First-principles data

Mg2ZrSiO6 [R3]; DFT-r2SCAN; volume of the unit cell (hexagonal axes, Z = 3) 297.0 Å³
Ga₂GeSiO₇ [Cm]; DFT-PBEsol; cell volume V 238.6 Å³; number of formula units Z 2